{"compound": "In2NpCl3F3", "space_group": "Amm2, no. 38", "method": "HSE06 hybrid DFT", "theoretical band gap [eV]": 1.12}
{"compound": "Li2PtO2", "space_group": "Immm, no. 71", "system": "at the lattice parameters of Li2NiO2", "method": "DFT-LDA", "theoretical smallest direct gap [eV]": 1.717}